Computed values

[r²SCAN+rVV10] Ba2OI2 [Ibam, no. 72]: shear modulus μ = 10.7 GPa, Young's modulus = 28.4 GPa, Poisson's ratio ν = 0.33, mass density = 5.10 g cm⁻³, modulus of hydrostatic compression = 27.3 GPa, universal elastic anisotropy index = 1.7
[r²SCAN+rVV10 with HSE06 band edges] SiGe(110) (F-43m)/AlInN2(100) (Pmc2_1) [wurtzite (11-20)] stack: valence band offset ΔE_v (positive if lower in AlInN2) = 1.67 eV, conduction band offset ΔE_c (positive if lower in AlInN2) = 0.161 eV
[HSE12] In2Au2Lu [I4/mmm, no. 139] (remark: doubtful): N(E) within ~0.2 eV of E_F = 0.335 states/eV per atom
[hybrid DFT (HSE06)] Cd5S2Se2Te [R3m, no. 160]: calculated direct band gap = 0.758 eV, hole eff. mass (directional harmonic avg.) = 0.330 m_0
[r²SCAN+rVV10] C10H8N4O2 [P-1, no. 2]: mean atoms-in-molecules (AIM) charge on C = 0.29 e, mean atoms-in-molecules (AIM) charge on H = 0.10 e, mean atoms-in-molecules (AIM) charge on O = -0.53 e, mean atoms-in-molecules (AIM) charge on N = -0.66 e
[DFT (r2SCAN)] Ca8CuGa2 [C2/m]: density of states at the Fermi energy = 0.63 per eV per atom
[DFT (r2SCAN)] LaTeF [P4/nmm, no. 129]: volume per atom = 23.7 Å³ per atom
[DFT (r2SCAN)] Cu2CoCl4 [I-42m]: formation enthalpy = -0.77 eV atom⁻¹
[r²SCAN+rVV10 and r²SCAN] Bi2Sb2Te3Se3 [R3m, no. 160]: frequency of the strongest IR mode = 73 cm-1, maximum IR mode intensity = 5313 km/mol, total intensity of the IR-active modes = 6082 km/mol, highest infrared-active longitudinal optical mode frequency = 185 cm-1
[r²SCAN+rVV10] AuSr2Te [R-3m, no. 166], (10-14) face: surface energy per unit area = 0.48 J m-2
[DFT (r2SCAN)] MgZnSe2 [I-42d]: powder d_eff = 8.30 pm/V, maximum second-order NLO coefficient d for co-polarized fundamental and SH waves = 11.3 pm/V, Miller's delta = 0.114 pm/V
[hybrid DFT (HSE06)] Sb2S3 (antimony trisulfide) [C2/m, no. 12]: calculated direct gap E_g^dir = 1.61 eV, calculated band gap in the presence of spin-orbit coupling = 1.56 eV, calculated direct gap E_g,dir with spin-orbit coupling included = 1.56 eV [measured: Sb2S3 (Pnma): smallest direct gap = 1.72 eV (single crystal, optical absorption); Sb2S3 (antimonite, Pnma): band gap = 1.7 eV]
[r²SCAN shifted to the HSE06 gap] OsInO4 [P2_1/c, no. 14]: calculated absorption threshold measured from the band-gap energy = 0.09 eV, E_onset (direct absorption, α = 10/μm) = 2.05 eV, optical absorption coefficient for vertical transitions at a wavelength of 589 nm = 10 per μm, theoretical maximum power conversion efficiency of a 0.5 μm thick solar cell from direct absorption = 25.8 %
[DFT (r2SCAN)] Pt2Te3 [R-3m, no. 166], palladium substituting for platinum (next to 6 Te), site fraction 1/16: lattice parameter a = 4.025 angstrom, cell parameter along the c axis = 52.88 angstrom, ⟨d_NN⟩ (dopant site, 6-fold coordination) = 2.710 angstrom, atomic volume change ΔΩ/Ω_0 = -0.226 %
[DFT (r2SCAN)] RhMo3Ta4 [Pmmm, no. 47]: ε″ (interband, 3 eV) = 18, ε″ (interband, 5 eV) = 16
[DFT (r2SCAN)] NpRbCs2F8 [I-4m2, no. 119]: calculated direct gap E_g^dir = 0.92 eV, calculated band gap in the presence of spin-orbit coupling = 0.84 eV